When TiW₂O₇ (Imm2, No. 44) is calculated with r2SCAN+U+rVV10, the volume of the unit cell is 255.6 Å³, the number of atoms in the cell is 20 and the volume per atom is 12.78 Å³.